Computed values

Hf₄GaN₂ (Cmcm); r²SCAN; bulk modulus 193 GPa
Sr₃Ag₂In₉ (Immm); r²SCAN; bulk modulus 46 GPa
Ni₃FeS₄ (P4̄3m); r²SCAN; bulk modulus 54 GPa
MoSi2CN3 (R3m); r²SCAN; bulk modulus 99 GPa
Co₃Ni₂₄Ge₅ (Pm3̄m); r²SCAN; bulk modulus 211 GPa
CsTlPb (Cm); GGA-PBEsol; bulk modulus 14 GPa
C28H28N4O2S2 (P-1); r2SCAN+rVV10; bulk modulus 12 GPa
CuAlGeS₄ (I4̄); r²SCAN; bulk modulus 53 GPa
Gd₂CuO₄ (gadolinium cuprate) (I4/mmm); r2SCAN+U+rVV10; bulk modulus 162 GPa
Ba₂BiCu₂S₅ (C2/m); r²SCAN; bulk modulus 55 GPa
AlGaTe₂ (Cm); PET-MAD-S 1.6+D3(BJ) (machine-learned potential); bulk modulus 20 GPa
MgAg₂SnS₄ (P4̄2m); SevenNet-l3i5 (machine-learned potential); bulk modulus 51 GPa
Ta₂ZrCN₂ (P3m1); HSE; bulk modulus 320 GPa
Ba4PdP2 (I-42d); r2SCAN+rVV10; bulk modulus 34 GPa
AuAgCu (Imm2); GGA-PBEsol; bulk modulus 149 GPa
BaCu₃As₃ (Pm3̄n); r²SCAN; bulk modulus 74 GPa
Ta₂W₃Pb (Cmmm); PET-OMAD-S (machine-learned potential); bulk modulus 214 GPa
GdZn₁₂ (I4/mmm); r²SCAN; bulk modulus 94 GPa
Mg₂ZnMoO₆ (R3); r²SCAN; bulk modulus 87 GPa
LaPd4CuIn2 (R-3m); r²SCAN; bulk modulus 102 GPa
La₂P (Pnnm); r²SCAN; bulk modulus 33 GPa
PtCuO2 (P2/m), on the lattice of PtAgO2; GGA-PBEsol; bulk modulus 77 GPa
La₄RuSn₂ (C2/m); r²SCAN; bulk modulus 53 GPa
YbNiO3 (P21/c); r2SCAN+U; bulk modulus 195 GPa
Ti6N (P-31m); GGA-PBEsol; bulk modulus 140 GPa
YMoN₂ (P1̄); r²SCAN; bulk modulus 235 GPa
BaCaTiF7 (P21/c); r2SCAN+U; bulk modulus 53 GPa
Y₂ZnIn (P4/mmm); HISS; bulk modulus 64 GPa
Zr₄Ge₂CN (P3̄m1); HSE; bulk modulus 166 GPa
BaLa₂(Te₃O₈)(TeO₃)₂ (C2/c); r²SCAN; bulk modulus 49 GPa
C15 ZrCr₂; GGA-PBE; bulk modulus 180 GPa [experimental value: bulk modulus = 162 GPa (C15)]
Cs3Mo15Te17 (P63/m); r2SCAN+rVV10; bulk modulus 35 GPa